First-principles data

lanthanum scandium oxide (LaScO3) (R-3c) by r2SCAN → unit cell volume (hexagonal axes, 30 atoms) 398.7 Å³
rock-salt indium(II) selenide (Fm-3m) by LDA → cell volume V (Z = 4) 195.9 Å³
Na3LiNb4O12 (R-3) by PBEsol → unit cell volume (hexagonal axes) 1487 Å³, number of atoms in the cell 120
ScZr (P-6m2) by r2SCAN+rVV10 → cell volume (Z = 1) 47.44 Å³
C14H15NO6 (P-1) by r2SCAN+rVV10 → unit-cell volume (Z = 2) 666.7 Å³
HfTiIr2 (P4/mmm) by r2SCAN → volume of the conventional unit cell 64.40 Å³, number of atoms in the cell 4
Ba8Au2P2TeSeS2 (Pm) by PET-OMAD-S (machine-learned potential) → conventional cell volume (16 atoms) 562.9 Å³, volume per atom 35.18 Å³
BaRu2O5F2 (C2) by r2SCAN → cell volume 273.4 Å³, number of formula units Z 2